Q: What does r²SCAN give for AcPtGe2 (Cmcm)?
A: The unit cell volume (Z = 4) is 358.2 Å³.

Q: What does PET-MAD-S 1.6 (machine-learned potential) give for ZrTa5B6 (C2/m)?
A: The unit cell volume is 301.2 Å³ and the number of atoms in the cell is 24.

Task: estimate the HSE result for Na8MgIn6TiS16 (P2/m).
Answer: unit cell volume (Z = 1) 660.5 Å³ and volume per atom 20.64 Å³

Q: What does GGA-PBEsol give for MgAl2Te4 (I-4)?
A: The unit cell volume is 444.4 Å³, the number of formula units Z is 2 and the volume per atom is 31.74 Å³.

Q: What does r²SCAN give for PbZn4S3Se2 (C2/m)?
A: The unit cell volume (Z = 2) is 397.0 Å³ and the volume per atom is 19.85 Å³.

Task: estimate the GGA-PBE result for Lu2W3O12 (R32).
Answer: unit cell volume (hexagonal axes) 1097 Å³ and number of atoms in the cell 51

Q: What does r2SCAN+rVV10 give for KTi2As2H (P4/mmm)?
A: The unit cell volume is 117.4 Å³, the number of atoms in the cell is 6 and the volume per atom is 19.57 Å³.

Task: estimate the CHGNet 0.3.0 (machine-learned potential) result for NaMgBO3 (C2/c).
Answer: unit cell volume 247.9 Å³ and number of atoms in the cell 24

Q: What does MACE-MPA-0 (machine-learned potential) give for In5AlSb6 (Cm)?
A: The unit cell volume (Z = 2) is 838.8 Å³ and the volume per atom is 34.95 Å³.

Q: What does r2SCAN+U+rVV10 give for SrFeO(BO3) (Pnma)?
A: The unit cell volume (28 atoms) is 328.4 Å³.

Q: What does r2SCAN+D3(BJ) give for BaSnF6 (Cmme)?
A: The unit cell volume (32 atoms) is 465.2 Å³ and the volume per atom is 14.54 Å³.

Q: What does GGA-PBEsol give for RuNi2Si3 (P4/mmm)?
A: The unit cell volume is 68.77 Å³ and the number of atoms in the cell is 6.

Task: estimate the rVV10 result for half-Heusler NbCoSb.
Answer: unit cell volume (12 atoms) 219.8 Å³ and volume per atom 18.32 Å³

Q: What does revTPSS give for Cs2InSb (Amm2)?
A: The unit cell volume is 394.1 Å³, the number of atoms in the cell is 8 and the volume per atom is 49.26 Å³.

Q: What does r²SCAN give for Ba2Pt4AuSn3 (P-4m2)?
A: The unit cell volume is 239.7 Å³ and the number of atoms in the cell is 10.

Task: estimate the r²SCAN result for CaIn6Sn (Fm-3m).
Answer: unit cell volume 844.8 Å³ and number of atoms in the cell 32